First-principles data

ZrGa3 [I4/mmm]
functional: r²SCAN
density ρ: 7.25 g/cm3
energy above the lowest-energy combination of other phases: 12 meV per atom
E_coh: 4.06 eV atom⁻¹
density of states at the Fermi level: 0.26 per eV per atom

Mg2Si2AsP3 [C2], lithium replacing magnesium
functional: r²SCAN with HSE06 band edges
acceptor ionization energy (0/-): 0.16 eV
acceptor level (0/-) below Ec: 1.77 eV